DFT results

Crystal  Space group  Method  Result
ordered Ga0.625Al0.375Sb0.875As0.125  Pm  PET-OMAD-S (machine-learned potential)  unit-cell volume (16 atoms) 447.6 Å³
NiC  P-3m1  r2SCAN+rVV10  conventional cell volume (Z = 20) 377.6 Å³
rock-salt YAs  Fm-3m  PBEsol  conventional cell volume 190.0 Å³; number of atoms in the cell 8
ZrThI4  P2_1/m  r2SCAN+rVV10  cell volume V 413.3 Å³; number of formula units Z 2
Sr3CoON2  P4/mmm  r²SCAN  conventional cell volume 127.0 Å³; number of atoms in the cell 7
SnTlCaNa  F-43m  r2SCAN+D3(BJ)-ATM  cell volume (16 atoms) 433.8 Å³
La3O4  Pnma  r²SCAN  volume of the unit cell (Z = 4) 462.8 Å³
InZn6Mg  P-6m2  PBEsol  volume of the conventional unit cell 130.5 Å³; number of formula units Z 1; volume per atom 16.32 Å³
C7H6Cl2N2S  P-1  r2SCAN+rVV10  volume of the unit cell (Z = 2) 428.4 Å³
Zr4GeSi  I422  AM05  unit cell volume 229.9 Å³; number of formula units Z 2; volume per atom 19.16 Å³
Mo5V3  P4/mmm  HSE06  unit cell volume (8 atoms) 115.2 Å³
CsAuO2  Cmcm  r²SCAN  unit cell volume (Z = 4) 392.8 Å³
Hf4O4TeS3  Pmm2  HSE06+D3  unit cell volume (12 atoms) 168.3 Å³; volume per atom 14.02 Å³
Bi2Te3-type In2Te3  -  HSE06+D3(BJ)  volume of the unit cell (hexagonal axes, Z = 3) 433.9 Å³
CeSi  Pnma  PET-OMat-S (machine-learned potential)  cell volume (8 atoms) 186.2 Å³
Ta2NbC2Si  P-3m1  MACE-MPA-0 (machine-learned potential)  cell volume 79.68 Å³; number of atoms in the cell 6